r2SCAN meta-GGA gives Pd3Bi2 in Ibam a cell volume V (Z = 4) of 412.6 Å³ and a volume per atom of 20.63 Å³.

PET-OMat-S (machine-learned potential) gives L10 MnGa in P4/mmm a cell volume V of 26.95 Å³ and a number of formula units Z of 1.

SOGGA11 predicts that tetragonal ScPSe in I4/mmm, No. 139 has a cell volume V (12 atoms) of 218.5 Å³.

r2SCAN+U predicts that KV4O10 in C2/m has a cell volume V (Z = 2) of 398.1 Å³ and a volume per atom of 13.27 Å³.

SCAN predicts that hexagonal AlSH in P-6m2, No. 187 has a cell volume V of 32.81 Å³ and a number of formula units Z of 1.

OFR2 gives orthorhombic MoZrGe4 in Cmmm, No. 65 a cell volume V (Z = 2) of 195.6 Å³.

r2SCAN meta-GGA gives orthorhombic Ga4ScN5 in Pmn21, No. 31 a cell volume V of 917.6 Å³, a number of formula units Z of 8 and a volume per atom of 11.47 Å³.

DFT (PBEsol) predicts that half-Heusler CuMgSb has a cell volume V of 233.9 Å³ and a number of formula units Z of 4.

HSEsol predicts that orthorhombic BaGe2O5 in Cmce, No. 64 has a cell volume V of 762.2 Å³ and a number of formula units Z of 8.

r2SCAN meta-GGA gives orthorhombic PbIn3Ru2 in Pmma, No. 51 a cell volume V of 260.3 Å³ and a number of formula units Z of 2.

r2SCAN meta-GGA predicts that orthorhombic MnCuF6 in Imma, No. 74 has a cell volume V (Z = 4) of 523.5 Å³.

SevenNet-l3i5 (machine-learned potential) gives tetragonal Y2Lu3Mg in P4/mmm, No. 123 a cell volume V of 176.6 Å³ and a number of atoms in the cell of 6.

PET-OMAD-S (machine-learned potential) gives Au2In3Sb in R3m a cell volume V (hexagonal axes, Z = 3) of 430.9 Å³ and a volume per atom of 23.94 Å³.

PET-OMat-S (machine-learned potential) gives orthorhombic Sn3Ag2Au2 in Amm2, No. 38 a cell volume V of 320.4 Å³ and a number of formula units Z of 2.

r2SCAN meta-GGA gives Zn2GaPN4 in I-4 a cell volume V (Z = 2) of 169.6 Å³.

r2SCAN meta-GGA predicts that tetragonal MoTiZr in I4mm, No. 107 has a cell volume V of 110.4 Å³ and a number of atoms in the cell of 6.